DFT results

In3S4 (Fd-3m); linear response in PBEsol; dimensionless e-ph coupling constant 1.20
YZr3N4 (R-3m), spin-orbit: if heavy; linear response in r2SCAN; dimensionless e-ph coupling constant 0.70
Cu3AsSe4 (I-42m); linear response in r2SCAN; dimensionless e-ph coupling constant 0.23